DFT results

InSnBi in P-43m by GGA-PBEsol -> unit cell volume (12 atoms) 372.9 Å³, volume per atom 31.08 Å³
Ho5Tm3Ir2In2 in F-43m by r2SCAN meta-GGA -> unit cell volume (Z = 8) 2453 Å³, volume per atom 25.55 Å³
Th2Tl in I4/mcm by GGA-PBEsol -> unit-cell volume 358.4 Å³, number of formula units Z 4
Ca4AsS2Cl in I4/mmm by r2SCAN meta-GGA -> unit cell volume 391.3 Å³, number of formula units Z 2
BaTiAsPS8 in P3 by PET-OMAD-S+D3(BJ) (machine-learned potential) -> unit cell volume 241.9 Å³, number of atoms in the cell 12
Sn2GeSiO6 in R3 by MACE-MPA-0 (machine-learned potential) -> cell volume V (hexagonal axes) 454.1 Å³, number of atoms in the cell 30, volume per atom 15.14 Å³
CsCdAuS2 in Cmme by r2SCAN meta-GGA -> unit cell volume 575.8 Å³, number of atoms in the cell 20, volume per atom 28.79 Å³
γ′-Ni3Ga by r2SCAN meta-GGA -> conventional cell volume 44.33 Å³, number of formula units Z 1
CdAl5 in P2/m by GGA-PBE -> unit cell volume 106.5 Å³, number of formula units Z 1
Zr2Rh4AlSb in R-3m by GGA-PBEsol -> cell volume V (hexagonal axes) 389.1 Å³, number of formula units Z 3
Rb6O in P63/m by r2SCAN meta-GGA -> volume of the unit cell (28 atoms) 1933 Å³
FePCl8 in Pbcm by r2SCAN+U+rVV10 -> volume of the unit cell (40 atoms) 1108 Å³, volume per atom 27.71 Å³